First-principles data

With r²SCAN+rVV10 with HSE06 band edges, we obtain for titanium dioxide (110) (P4_2/mnm) covered by h-YInO3(10-10) a valence-band offset (YInO3 minus TiO2) of -0.0727 eV and a conduction-band offset (YInO3 minus TiO2) of 0.127 eV.
Calculations on 6H-Ba3Cr2MoO9 (at 300 K) with r²SCAN+U yield a median mean free path of heat-carrying phonons of 65 nm, a thermal-conductivity-weighted median phonon group velocity of 3.2 km s⁻¹ and a median phonon scattering time for heat-carrying modes of 16 ps.
Experiment gives CsBr (Pm-3m) a bulk modulus of 15.6 GPa (cubic, single crystal, 298 K, from single-crystal elastic constants). Calculations on B2 cesium bromide with BEEF-vdW yield a bulk modulus of 11 GPa.
With PBEsol, we obtain for SrCF (C2/m, #12) (-3% biaxial strain in the (001) plane) an average volume per atom of 16.7 Å³ per atom.
With HSE06, we obtain for pseudo-hollandite TlCr5Se8 a theoretical minimum direct band gap of 1.06 eV.
With r²SCAN+rVV10, we obtain for ZnMnGa4Se8 (P-4, #81) a bulk modulus of 45 GPa.
Calculations on CaY5Sb6 (C2/m, #12) with r²SCAN+rVV10 yield a calcium 3d density of states at the Fermi energy per eV per calcium atom of 0.11, an yttrium 4d density of states at the Fermi energy per eV per yttrium atom of 0.13, an antimony 5s density of states at the Fermi energy per eV per antimony atom of 0.002 and an antimony 5p density of states at the Fermi energy per eV per antimony atom of 0.29.
Calculations on Cs3W2Si2N8 (P-4m2) with r2SCAN yield a mass density of 5.54 g cm⁻³, an E_compound − E_competing phases of 48 meV atom⁻¹, a cohesive energy (E_coh) of 5.17 eV/atom and a total density of states (TDOS) at E_F of 0.28 per eV per atom.
With r2SCAN, we obtain for Ti4VAl3 (Pmma, #51) an average volume per atom of 16.2 Å³ per atom.
Calculations on AuInS2 (P4_2/m, #84) (-0.5% biaxial strain in the (001) plane) with r2SCAN (remark: doubtful: it relaxed to a cell whose proportions differ from the given one's by over 8%) yield an electron effective mass m* of 0.94 m_e.
With r2SCAN, we obtain for Y6O5F8 (P2_1/c, #14) a m*_h,b of 0.77 m_e and an a-axis hole effective mass of 17 m_e.
Calculations on Sc3Pd2Al7 (R-3m, #166) with r2SCAN yield a C11 of 196 GPa, a C12 of 56.6 GPa, a C13 of 60.9 GPa, a C33 of 230 GPa, a C44 of 67.5 GPa and a C14 of -4.0 GPa.
With r²SCAN+U shifted to the HSE06 gap, we obtain for CaLa2MoO6 (P21/c) a theoretical absorption edge offset above E_g of 0.19 eV, an optical absorption edge at 10 μm⁻¹ (direct transitions only) of 4.01 eV, a direct-transition absorption coefficient α(589 nm) of 1.0 per μm and a theoretical maximum power conversion efficiency of a 0.5 μm thick solar cell from direct absorption of 8.1 %.
Calculations on enargite-type copper selenophosphate (010) with an α-Al(111) overlayer with r²SCAN+rVV10 (remark: this method failed a lab check: work of separation) yield an ideal work of separation of 1.02 J/m2.
Calculations on Ba2Au3Si (Pmm2, #25) with r2SCAN yield a C11 of 60.7 GPa, a C12 of 33.5 GPa, a C13 of 38.9 GPa, a C22 of 114 GPa, a C23 of 43.6 GPa and a C33 of 96.0 GPa.
With r2SCAN, we obtain for Y4Co3Ga16 (P4/mmm) a mean interband ε″ (800–2500 nm) of 36.
With r2SCAN, we obtain for ZrAgAuZn (F-43m) a DOS at the Fermi level of 0.39 per eV per atom.
Calculations on W4Mo4Cr (Fmmm, #69) with r2SCAN yield an average partial charge on tungsten by Bader partitioning of -0.17 e, an average partial charge on molybdenum by Bader partitioning of 0.08 e and an average partial charge on chromium by Bader partitioning of 0.39 e.
With r2SCAN, we obtain for Sc3NiGa3 (C2/m) an average Bader volume per Sc atom of 12.2 Å³, an average Bader volume per Ni atom of 18.5 Å³ and an average Bader volume per Ga atom of 24.0 Å³.
With PBEsol, we obtain for CsNaCuP (P2_1/m, #11) an average distance d_avg from Cs to the 14 nearest atoms of 3.778 Å.
With r²SCAN+rVV10, we obtain for melt-quenched amorphous PTe3Se6 (remark: a learned potential made the glass) a ρ of 4.65 g cm⁻³.
Calculations on electrons as charge carriers in SrAgSF (P4/nmm, #129) with r²SCAN with spin–orbit coupling yield a Seebeck coefficient S at T = 600 K and doping concentration 1e+18 cm⁻³ of -466 uV/K, a Seebeck coefficient S at T = 600 K and doping concentration 1e+19 cm⁻³ of -272 uV/K and a Seebeck coefficient S at T = 600 K and doping concentration 1e+20 cm⁻³ of -108 uV/K.
Calculations on Zr4Ti3Co2 (C2/m, #12) with r2SCAN yield a L* of 80, a colour parameter a* of 1, a colour coordinate b* of 2 and a colour coordinate C* (CIELAB) of 3.
Calculations on Rb2PbPuS4 (P2/m, #10) with r²SCAN+rVV10 yield a maximum spin moment within an atomic sphere of 4.10 μ_B.
With r²SCAN+rVV10, we obtain for Tl2ReI2Cl4 (C2/m) a hole effective mass at 2° from the c axis of 0.86 m_e, a m*_h,b of 2.8 m_e and a hole effective mass at 2° from the normal to the bc plane of 18 m_e.
With r²SCAN+rVV10, we obtain for Rb2KLuBr6 (Fm-3m) a density-of-states mass of conduction electrons of 0.39 m_e, a CB effective density of states at 300 K of 6.1e+18 per cm³, an energy of the next conduction band above the lowest one of 0.40 eV, a hole effective mass m_h* of 2.2 m_e, a valence-band density-of-states effective mass of 8.2 m_e and an effective DOS N_v (T = 300 K) of 5.9e+20 per cm³.
With r2SCAN, we obtain for L21 Ni2NbGa (110) (terminated by Ni2NbGa over Ni2NbGa) an outward shift δz of outer Ni atoms with respect to mid-slab of -0.15 Å, an outward shift δz of outer Nb atoms with respect to mid-slab of 0.05 Å and an outward shift δz of outer Ga atoms with respect to mid-slab of -0.01 Å.
With r2SCAN, we obtain for Gd5O4(SeO3)2Br3 (C2/m, #12) (at 300 K) a median velocity of phonons carrying heat along the worst-conducting direction of 1.2 km s⁻¹ and a median lifetime of the phonons responsible for heat conduction along the hardest heat-flow direction of 9.8 ps.
With HSE06, we obtain for Tb3CuSiSe7 (P6_3, #173) (remark: 4f levels left out) a theoretical electronic band gap of 2.35 eV.
With r²SCAN+rVV10, we obtain for Cu2Be13Te14 (P222_1, #17) a modulus of rigidity of 40 GPa and an E of 100 GPa.
With r²SCAN+U, we obtain for BaMn2(PO4)2 (R-3, #148) a C15 of -1.4 GPa.
With PBEsol, we obtain for Rb4BeP2 (R-3m) (remark: without LO-TO splitting) a top zone-centre optical mode of 851 cm^-1.